We ran r2SCAN+rVV10 on ordered MgTe0.5Se0.5 (I-42d) (evaluated at temperature T = 300 K) and found that its 50% thermal conductivity accumulation frequency is 38 cm⁻¹ and its 90% thermal conductivity accumulation frequency is 84 cm⁻¹.
When Fe2O(PO4) (C2/c) (at 300 K) is calculated with r2SCAN+U, the 50% thermal conductivity accumulation frequency is 89 cm⁻¹ and the 90% thermal conductivity accumulation frequency is 225 cm⁻¹.
When Sc4Te5Se (C2/m) (at 300 K) is calculated with r2SCAN+rVV10, the 50% thermal conductivity accumulation frequency is 40 cm⁻¹ and the 90% thermal conductivity accumulation frequency is 104 cm⁻¹.
When TaPd2 (Immm) (at 600 K) is calculated with r²SCAN, the 50% thermal conductivity accumulation frequency is 89 cm⁻¹ and the 90% thermal conductivity accumulation frequency is 147 cm⁻¹.